Simulation summary

r2SCAN meta-GGA gives Ru3W [I4/mmm] an interband contribution to ε2 at 0.5 eV of 124, an interband contribution to ε2 at 0.75 eV of 110, an interband contribution to ε2 at 1 eV of 74, an interband contribution to ε2 at 1.25 eV of 49, an interband contribution to ε2 at 1.5 eV of 52 and an interband contribution to ε2 at 2 eV of 36.